First-principles data

With PBEsol, we obtain for Sn<sub>7</sub>S<sub>6</sub>Se (space group No. 148) a unit-cell volume (hexagonal axes, Z = 3) of 1009 Å³. With B3LYP, we obtain for chalcocyanite (copper sulfate) a cell volume of 288.0 Å³ and a number of atoms in the cell of 24. Calculations on NaSnN (space group P63mc) with r²SCAN+rVV10 yield a unit cell volume of 103.1 Å³, a number of formula units Z of 2 and a volume per atom of 17.19 Å³. With HSE06, we obtain for MgY<sub>2</sub>F<sub>8</sub> (space group No. 12) a unit cell volume of 287.1 Å³ and a number of atoms in the cell of 22. With MACE-MPA-0+D3(BJ) (machine-learned potential), we obtain for In3Ga5As7Sb (space group Pm) a unit cell volume of 411.3 Å³ and a number of formula units Z of 1. Calculations on KCuO (space group P4/mmm) with MACE-MPA-0 (machine-learned potential) yield a unit-cell volume of 61.71 Å³ and a number of formula units Z of 1. Calculations on Mg<sub>3</sub>GeZn<sub>2</sub>O<sub>6</sub> (space group No. 1) with PBEsol yield a volume of the unit cell (Z = 1) of 142.3 Å³ and a volume per atom of 11.86 Å³. Calculations on Ca<sub>2</sub>Ru<sub>2</sub>Si<sub>2</sub>C (space group No. 12) with r2SCAN yield a conventional cell volume of 242.6 Å³, a number of atoms in the cell of 14 and a volume per atom of 17.33 Å³. Calculations on zirconium monosulfide (space group No. 129) with r2SCAN yield a unit-cell volume (4 atoms) of 71.99 Å³ and a volume per atom of 18.00 Å³. With r2SCAN, we obtain for Yb<sub>2</sub>PbH<sub>2</sub> (space group No. 139) a cell volume of 181.4 Å³ and a number of atoms in the cell of 10. With r²SCAN+D4, we obtain for GaSiTe (space group No. 166) a volume of the conventional unit cell (hexagonal axes) of 481.1 Å³ and a number of atoms in the cell of 18. Calculations on CsScTe<sub>3</sub> (space group No. 9) with r²SCAN+rVV10 yield a cell volume (20 atoms) of 837.0 Å³. With PBE, we obtain for BST50 (space group No. 123) a unit-cell volume (10 atoms) of 126.7 Å³. With LDA, we obtain for CuNbAl<sub>2</sub> (space group No. 123) a unit cell volume (Z = 1) of 56.70 Å³. Calculations on AgAuAs<sub>2</sub>O<sub>4</sub> (space group No. 6) with LDA yield a volume of the conventional unit cell (Z = 1) of 106.8 Å³. With PBEsol, we obtain for Al<sub>4</sub>PSb<sub>3</sub> (space group No. 38) (remark: doubtful) a unit cell volume of 430.5 Å³, a number of formula units Z of 2 and a volume per atom of 26.90 Å³.